## trigonal Ca3Mg2Ni2As4 in P-3m1
DFT (r2SCAN) results
magnon bandwidth: 210 meV

## cubic Ca2PdAg in Fm-3m
DFT (r2SCAN) results
plasma frequency: 5.58 eV
rms Fermi velocity: 7.62 ×10⁵ m/s
resistivity times mean free path: 13.7 ×10⁻¹⁶ Ω m²

## IrAgZn6 in Pmm2
DFT (r2SCAN) results
unscreened plasma energy of free electrons: 5.92 eV
least unscreened plasma energy over polarisations: 4.34 eV
lowest plasmon: 13.66 eV
plasmonic quality −ε1/ε2 at 633 nm: 0.37
sunlight absorbed by an opaque piece: 35 %
daylight through a 10 nm film: 27 %

## Fr2SeBr4Cl2 in I4/mmm
hybrid DFT (HSE06) results
calculated least direct gap: 2.96 eV
calculated band gap with spin-orbit coupling: 2.56 eV
calculated least direct gap with spin-orbit coupling: 2.84 eV

## LaIrPtGa2 in P4/nmm
DFT (r2SCAN) results
states at the Fermi level: 0.47 per eV per atom

## Sr4CoIr3O12 in P-1
r²SCAN+U results
states at Fermi level with spin-orbit coupling: 0.37 per eV per atom

## Sr9Sn3N2 in P-3m1
DFT (r2SCAN) results
mean Bader basin volume (Sr): 22.5 Å³
mean Bader basin volume (Sn): 62.5 Å³
mean Bader basin volume (N): 20.0 Å³

## PtIr2Cu3 in P-6m2, +2.25% biaxial strain in the (0001) plane
HSE03 results
density of states within about 0.2 eV of the Fermi level: 0.755 states/eV per atom
mean in-plane stress, positive in tension: 10.41 GPa

## tetragonal K2InCl4F in P4/mmm
r²SCAN+rVV10 results
formation energy: -2.16 eV per atom

## tetragonal Hf3Si2 in P4/mbm
DFT (r2SCAN) results
resistivity times mean free path along worst axis: 17.5 ×10⁻¹⁶ Ω m²

## film of Au (111) on In4Te3 (010)
r²SCAN+rVV10 with HSE06 band edges results
remark: this method failed a lab check: a barrier's change between two metals on one substrate
electron barrier: 0.20 eV
hole barrier: 0.27 eV

## hexagonal NbN (10-10)/MgTa2O6 (100)
r²SCAN+rVV10 results
remark: this method failed a lab check: work of separation
work of separation: 0.71 J/m²

## tetragonal CoNi2Li in P4/mmm
MS2 results
volume: 10.9 Å³ per atom

## Ba2FeF6 in Cmce
r²SCAN+U shifted to the HSE06 gap results
refractive index at 589 nm (along a): 1.52
refractive index at 589 nm (along b): 1.53
refractive index at 589 nm (along c): 1.53

## BaSrZnP2 in Cmc21
r²SCAN+rVV10 and r²SCAN results
largest longitudinal e: 1.37 C/m²
largest longitudinal d: 45.9 pC/N
largest shear d: 61.2 pC/N
size of hydrostatic d: 12.5 pC/N
largest longitudinal g: 183 mV m/N
largest thickness coupling k2: 16.5 %

## Sb in place of Ge or Si at the interface of Ge on Si(001), 1.69×10¹⁴ per cm²
DFT (r2SCAN) results
energy relative to the main interface site (in place of Ge, in the interior of Ge): 0.16 eV

## tetragonal ScHf2Ni3 in P4/mmm
DFT (r2SCAN) results
states at the Fermi level: 0.66 per eV per atom

## Ba3Ti2O7 in Fmm2
DFT (r2SCAN) results
strongest Raman line: 286 cm-1
strongest Raman line percent of area: 21
strongest Raman line efficiency: 680 ×10⁻⁹ per cm per sr
total Raman efficiency: 3300 ×10⁻⁹ per cm per sr
mean electronic permittivity: 4.88

## tetragonal scheelite bismuth orthovanadate, bismuth-site lead
r²SCAN with HSE06 band edges results
emission width at 300 K (electron capture at charge 0): 0.49 eV

## Ag2AsPSe4 in P1
r²SCAN+rVV10 results
distance to the next valence band: 0.11 eV

## TiV2O6 in Pmn21
HSE06, on the structure from r²SCAN+U, of the electrons alone, at long wavelengths results
refractive index: 2.551
birefringence: 0.110

## W5Mo3 in P4/mmm
DFT (r2SCAN) results
density of states within about 0.4 eV of the Fermi level: 0.497 states/eV per atom

## monoclinic Y7In2Se3 in C2/m, +3% biaxial strain in the (001) plane
DFT (r2SCAN) results
energy relative to the unstrained cell: 12.62 meV/atom
mean in-plane stress, positive in tension: 2.376 GPa

## MnCo2Ga3 in P4/mmm
BEEF-vdW results
magnetic moment: 0.39 μB per atom